Simulation summary

Within PBEsol, WC-type NbN is found to have a volume of the conventional unit cell (Z = 1) of 21.30 Å³.

D022 NbAl3 was studied in PBE, where its unit cell volume equals 127.9 Å³, its number of formula units Z equals 2 and its volume per atom equals 15.99 Å³.

Within r2SCAN, RbBi2(SeO3)F5 (P21/c) is found to have a unit cell volume of 752.6 Å³ and a number of atoms in the cell of 48.

Within HSE06, AgBiO3 (C2/m, No. 12) is found to have a unit cell volume (20 atoms) of 311.6 Å³.